| formula | symmetry | system | functional | Seebeck coefficient (1e+18 cm⁻³ doping, 300 K) [uV/K] | Seebeck coefficient (1e+19 cm⁻³ doping, 300 K) [uV/K] | Seebeck coefficient (1e+20 cm⁻³ doping, 300 K) [uV/K] | Seebeck coefficient (1e+21 cm⁻³ doping, 300 K) [uV/K] |
|---|---|---|---|---|---|---|---|
| SrGaAlS4 | P4/nbm | holes | r2SCAN with spin–orbit coupling | 653 | 455 | 259 | 78 |